Q: What does r2SCAN+SOC give for ZrNi9In2 (space group R-3m)?
A: The Zr orbital moment for magnetization along the c axis is -0.003 μB and the orbital magnetic moment of zirconium with spins along the a axis is -0.003 μB.

Task: estimate the DFT (PBEsol) result for TaMoCo$_4$Al$_2$ (space group No. 123) (biaxially strained by +1.5% in the (001) plane).
Answer: calculated bandgap energy 0.00 eV

Task: estimate the DFT (r2SCAN) result for LaNiRh2Ga4 (space group R-3m).
Answer: modulus of the nickel nuclear quadrupole coupling e²Qq/h 1.96 MHz, highest nuclear quadrupole resonance frequency of nickel 0.980 MHz, principal EFG component V$_{zz}$ at the Rh site 0.61 ×10²¹ V/m² and asymmetry parameter of the electric field gradient at Rh 0.00

Q: What does DFT (r2SCAN) give for a (11-20)-oriented Ni$_2$Ge surface (space group No. 194) (spin polarization neglected)?
A: The workfunction is 4.94 eV.

Task: estimate the r2SCAN+U result for CaMo$_2$O$_4$ (space group No. 227) (temp. 300 K).
Answer: phonon frequency below which 50% of the heat is carried 67 cm-1 and phonon frequency below which 90% of the heat is carried 171 cm-1

Q: What does DFT (r2SCAN) give for layered LiRhO$_2$?
A: The root-mean-square displacement of Li along one axis at 0 K is 0.099 Å, the root-mean-square displacement of Rh along one axis at 0 K is 0.030 Å and the root-mean-square displacement of O along one axis at 0 K is 0.052 Å.

Task: estimate the DFT (r2SCAN) result for BaAg2In (space group R-3m).
Answer: avg. Bader charge (Ba) 1.28 e, avg. Bader charge (Ag) -0.56 e and avg. Bader charge (In) -0.15 e

Task: estimate the DFT (r2SCAN) result for CaIrPb$_2$ (space group No. 63) (biaxially strained by -2% in the (001) plane).
Answer: density of states N(E) averaged over approximately E$_F$ ± 0.2 eV 0.478 states/eV per atom, strain energy E$_s$ 4.540 meV per atom and avg. in-plane stress (+ = tension) -1.526 GPa

Task: estimate the r2SCAN+rVV10 result for YGa$_3$O$_6$ (space group No. 14).
Answer: net spin moment 0.00 μB/atom

Q: What does r2SCAN+rVV10 give for Bi$_2$Hg$_3$OF$_{10}$ (space group No. 1)?
A: The E$_f$ is -1.99 eV/atom.

Task: estimate the DFT (r2SCAN) result for an indium-on-gallium substitution paired with a carbon-on-oxygen substitution (InGa–CO) in beta-Ga$_2$O$_3$.
Answer: E(d = 3.64 Å) − E(nearest pair) for q = -2 (lowest found) -0.01 eV

Q: What does r2SCAN+rVV10 give for a (021)-oriented MoF$_6$ surface (space group No. 62)?
A: The γ$_{surf}$ is 0.14 J/m^2.

Q: What does rev-vdW-DF2 give for MgLaPd$_2$Ga (space group No. 119)?
A: The E$_f$ is -0.70 eV/atom.

Q: What does HSE06+SOC give for B$_2$AsP (space group No. 122)?
A: The undoped thermopower at 900 K with ∇T along a is -175 uV/K and the thermopower S (undoped, c direction, 900 K) is 115 uV/K.

Task: estimate the r2SCAN+rVV10 result for P21/c Ba3P14(010) on Pnma Ca3AsN(100).
Answer: work of separation (WoS) 1.11 J/m^2, shortest interatomic distance across the interface 1.66 Å and interfacial dipole shift 2.76 eV

Task: estimate the DFT (r2SCAN) result for Ba$_2$SrO$_3$ (space group No. 164).
Answer: electronic dielectric constant 3.79, ε$_{ion}$ 31.9, RI 1.95, refractive index anisotropy (Δn) 0.001, R (below E$_g$) 0.103 and α$_e$ 13.7 Å³ per formula unit